r2SCAN run on Ca2NiO4 [I4/mmm, #139] finished: distance to the convex hull = 65 meV/atom, crystal binding energy relative to isolated atoms = 5.12 eV per atom, total density of states (TDOS) at EF = 0.45 per eV per atom, unenhanced Sommerfeld coefficient γ = 7.42 mJ/(mol K²), D_calc = 4.27 g/cm^3